DFT results

crystal, symmetry, functional, position of the reflectivity dip [nm], reflectance R(λ_dip) [%]
hexagonal PdYP, #194, DFT-r2SCAN, 400, 32
orthorhombic AlGaIr2Ca2, #72, DFT-r2SCAN, 500, 54
tetragonal Al2NiCo, #123, DFT-r2SCAN, 520, 36
monoclinic VO2Te, #12, r2SCAN+U+rVV10, 520, 47
tetragonal NbTiGe, #139, DFT-r2SCAN, 440, 43
cubic AlIr2Sc, #225, DFT-r2SCAN, 430, 29
CaFe3Si2, P6/mmm, DFT-r2SCAN, 530, 46
cubic Fe3MnSr4O12, #229, r2SCAN+U, 580, 19
EuNi2Si2N, I4/mmm, DFT-r2SCAN, 410, 28
tetragonal RhZrSr, #129, DFT-r2SCAN, 580, 37
cubic CuPtRuTa, #216, DFT-r2SCAN, 570, 48
tetragonal AlZn2CaSi, #119, DFT-r2SCAN, 410, 56
trigonal Pd3Rh2Sc4, #164, DFT-r2SCAN, 390, 36
IrZnGa2, Cmcm, DFT-r2SCAN, 450, 42
monoclinic PdY6Te5, #12, r2SCAN+rVV10, 520, 22
Hf6NiRh5, Immm, DFT-r2SCAN, 470, 33
rhombohedral Al4Pd3Ir, #146, DFT-r2SCAN, 420, 40